DFT results

formula; space group; method; mean interband contribution to Im ε between 800 and 2500 nm; average 700–1350 nm optical absorption per particle volume for a small spherical nanoparticle in water [μm² per μm³]; average 400–700 nm optical absorption per particle volume for a small spherical nanoparticle in water [μm² per μm³]
monoclinic Pd2Na7As; C2/m, monoclinic; r2SCAN; 18.8; 8.5; 54.0